Computed values

## amorphous Sn58In24Ga18 oxide
r²SCAN+rVV10 results
remark: a learned potential made the glass; this method failed its lab check; its conductivities tend to be low
Allen–Feldman κ at 100 K: 0.433 W/(m K)
Allen–Feldman κ at 150 K: 0.576 W/(m K)
Allen–Feldman κ at 200 K: 0.675 W/(m K)
Allen–Feldman κ at 250 K: 0.745 W/(m K)
Allen–Feldman κ at 400 K: 0.854 W/(m K)
Allen–Feldman κ at 500 K: 0.888 W/(m K)

## amorphous SiOxNy (O:N = 5:95)
r²SCAN+rVV10 results
remark: a learned potential made the glass; this method failed its lab check; its conductivities tend to be low
Allen–Feldman κ at 100 K: 0.516 W/(m K)
Allen–Feldman κ at 150 K: 0.860 W/(m K)
Allen–Feldman κ at 200 K: 1.13 W/(m K)
Allen–Feldman κ at 250 K: 1.34 W/(m K)
Allen–Feldman κ at 400 K: 1.70 W/(m K)
Allen–Feldman κ at 500 K: 1.83 W/(m K)

## amorphous Ga0.71Mg0.29O1.355
r²SCAN+rVV10 results
remark: a learned potential made the glass; this method failed its lab check; its conductivities tend to be low
Allen–Feldman κ at 100 K: 0.524 W/(m K)
Allen–Feldman κ at 150 K: 0.718 W/(m K)
Allen–Feldman κ at 200 K: 0.845 W/(m K)
Allen–Feldman κ at 250 K: 0.932 W/(m K)
Allen–Feldman κ at 400 K: 1.07 W/(m K)
Allen–Feldman κ at 500 K: 1.11 W/(m K)

## amorphous Al45Si30Y25 oxynitride with 12% N
r²SCAN+rVV10 results
remark: a learned potential made the glass; this method failed its lab check; its conductivities tend to be low
Allen–Feldman κ at 100 K: 0.439 W/(m K)
Allen–Feldman κ at 150 K: 0.641 W/(m K)
Allen–Feldman κ at 200 K: 0.789 W/(m K)
Allen–Feldman κ at 250 K: 0.897 W/(m K)
Allen–Feldman κ at 400 K: 1.08 W/(m K)
Allen–Feldman κ at 500 K: 1.14 W/(m K)